Computed values

At the r2SCAN level, rhombohedral ZnLuPO [R-3m, No. 166] shows a unit cell volume (hexagonal axes) of 377.5 Å³ and a number of formula units Z of 6.

According to rev-vdW-DF2, cubic MnS2 (manganese disulfide) [Pa-3, No. 205] has a unit cell volume of 166.0 Å³ and a number of atoms in the cell of 12.

According to r2SCAN, Li2GdScF8 [I-4] has a unit-cell volume of 272.6 Å³ and a number of formula units Z of 2.

According to r²SCAN+rVV10, monoclinic SrGe2I6 [C2/m, No. 12] has a volume of the conventional unit cell of 702.8 Å³ and a number of formula units Z of 2.

At the PBEsol level, trigonal WZrHfC3 [P3m1, No. 156] shows a unit cell volume of 69.54 Å³ and a number of atoms in the cell of 6.

According to r2SCAN, trigonal LaAlP2O8 [P-3, No. 147] has a volume of the conventional unit cell of 139.1 Å³ and a number of atoms in the cell of 12.

At the PBE level, tetragonal Mn4Cr4Ge7 [I4/mmm, No. 139] shows a unit cell volume (Z = 4) of 849.6 Å³ and a volume per atom of 14.16 Å³.

At the r2SCAN level, Sc4GeSe3 [I4/mmm] shows a cell volume of 328.8 Å³ and a number of atoms in the cell of 16.

According to PBEsol, cubic TlMoF6 [Fm-3m, No. 225] has a cell volume of 803.8 Å³ and a number of atoms in the cell of 32.

At the HSE06+D3(BJ) level, Sn2STeSe2 [Cm] shows a conventional cell volume (12 atoms) of 378.6 Å³ and a volume per atom of 31.55 Å³.

At the r²SCAN+rVV10 level, pyrite-type NiS2 [Pa-3] shows a cell volume of 181.7 Å³, a number of atoms in the cell of 12 and a volume per atom of 15.14 Å³.

At the PBE+D3(BJ) level, AlTaO4 [P-6m2] shows a unit cell volume (12 atoms) of 135.7 Å³.